Calculated properties

HSE predicts that V3O4 (I41md) has a computed energy band gap of 1.59 eV. r²SCAN predicts that PdRuMoO6 (Pc) has a computed energy band gap of 0.00 eV.